DFT results

Formula	Space group	Functional	Result
tetragonal Rb₃KS₂	P-4m2	PBEsol	cell volume 219.7 Å³; number of formula units Z 1
LiNbOsGe	F-43m	r²SCAN	cell volume V (Z = 4) 229.0 Å³
tetragonal SnCd₄Se₅	I-4	SG4	cell volume 597.7 Å³; number of atoms in the cell 20
monoclinic Ag₃VO₄	Cc	HSEsol	volume of the conventional unit cell 469.4 Å³; number of formula units Z 4
rhombohedral NaHF₂	R-3m	PBE	unit cell volume (hexagonal axes, 12 atoms) 150.1 Å³
CoAgCu2	Cmmm	EAM (force field)	unit-cell volume (8 atoms) 106.4 Å³; volume per atom 13.30 Å³
hexagonal Lu₂ZnS₄	P6₃mc	r²SCAN	unit-cell volume 1258 Å³; number of formula units Z 8; volume per atom 22.46 Å³
IrGe	Pnma	HSE06	volume of the unit cell (Z = 4) 123.5 Å³
rhombohedral Ti₆WMoC₄	R3m	PBEsol	volume of the conventional unit cell (hexagonal axes) 452.4 Å³; number of formula units Z 3
tetragonal ScSF	P4/nmm	GAM	cell volume 85.36 Å³; number of formula units Z 2; volume per atom 14.23 Å³
monoclinic Bi₂Mn₁₃Al₄Ge₂O₂₈	C2/m	r2SCAN+U	unit cell volume 1180 Å³; number of atoms in the cell 98
cubic K₂LiAsF₆	Fm-3m	r²SCAN	cell volume V (Z = 4) 546.0 Å³; volume per atom 13.65 Å³